## Sb3AlNAs3 (#8)
GGA-PBEsol results
unit cell volume (Z = 2): 382.9 Å³

## Sr2TiHfO6 (#87)
GGA-PBEsol results
unit cell volume: 252.2 Å³
number of formula units Z: 2
volume per atom: 12.61 Å³